Calculated properties

Q: What does r2SCAN give for Ta2NiP in Amm2?
A: The resistivity times mean free path along worst axis is 21.3 ×10⁻¹⁶ Ω m².

Task: estimate the r2SCAN result for Sc3S4 in C2/m.
Answer: mean Bader charge (Sc) 1.80 e and mean Bader charge (S) -1.35 e

Q: What does r2SCAN give for vanadium sesquisulfide in C2/c?
A: The magnetisation is 0.54 T and the spin polarisation at Fermi level is 100 %.

Q: What does r2SCAN give for a S(N) center (next to 3 Mo and 3 V) in V3Mo5N8 in P-3m1 (1-in-16 replacement)?
A: The substitution energy is 1.26 eV.

Q: What does r2SCAN give for Cr3MnSi4 in R3?
A: The shear modulus is 108 GPa and the Young's modulus is 264 GPa.

Q: What does r2SCAN+rVV10 give for RbSc2Cl6 in C2/m?
A: The nearest neighbours (Sc–Cl) is 2.51 Å and the nearest neighbours (Rb–Cl) is 3.22 Å.

Task: estimate the r2SCAN result for CuMnRhO6 in C2/c.
Answer: mean spins with what they induce (Cu) 1.05 μB, mean spins with what they induce (Mn) 2.73 μB and mean spins with what they induce (Rh) 2.09 μB

Q: What does HSE06 give for Mg on Cu's site in Cu2HgSiSe3S in Cm?
A: The transition level above valence band (+1/0) is 1.08 eV and the transition level below conduction band (+1/0) is 0.00 eV.

Q: What does r2SCAN give for NiCuTe in F-43m ((001) in-plane biaxial strain of -1%)?
A: The volume is 16.4 Å³/atom.

Task: estimate the r2SCAN result for SrMnF6 in R-3m.
Answer: net magnetic moment 0.38 μB/atom

Task: estimate the r2SCAN+rVV10 with HSE06 band edges result for the Ni3Si(110)/MgO(100) interface (remark: this method failed a lab check: a barrier's change between two metals on one substrate).
Answer: electron barrier 3.20 eV and hole barrier 3.50 eV

Task: estimate the r2SCAN result for Ti4Cr2C3P3 in C2/c.
Answer: plasma frequency 1.23 eV, rms Fermi velocity 1.19 ×10⁵ m/s, resistivity times mean free path 46.6 ×10⁻¹⁶ Ω m², lowest plasma frequency 1.19 eV, highest plasma frequency 1.27 eV and resistivity times mean free path along best axis 43.8 ×10⁻¹⁶ Ω m²